r2SCAN run on La4IrPtAg2 (space group P2/m, no. 10) finished: maximum ρλ over the transport axes = 24.9 ×10⁻¹⁶ Ω m²
CHGNet 0.3.0 (machine-learned potential) run on NbVB8 (space group C2/m, no. 12), at 3 GPa (remark: without LO-TO splitting) finished: highest-frequency Γ mode without LO–TO splitting = 894 cm⁻¹
r2SCAN+U run on Rb3Cu2F6 (space group I4/mmm, no. 139) finished: spontaneous magnetization = 0.063 T, spin polarization at the Fermi level = -100 %
r2SCAN run on ScAu2Zn2Ga2 (space group R-3m) finished: total DOS at the Fermi energy calculated with SOC = 0.28 per eV per atom